Computed values

ZnAg$_{2}$GeTe$_{4}$ (I$\bar{4}$), electron transport by HSE06 + spin-orbit coupling -> S at carrier concentration 1e+18 cm⁻³ and T = 600 K -491 μV/K, S at carrier concentration 1e+19 cm⁻³ and T = 600 K -302 μV/K, S at carrier concentration 1e+20 cm⁻³ and T = 600 K -142 μV/K, S at carrier concentration 1e+21 cm⁻³ and T = 600 K -54 μV/K